Simulation summary

* WMo5 [P2/m]: EAM (force field) volume of the conventional unit cell 94.26 Å³, number of atoms in the cell 6, volume per atom 15.71 Å³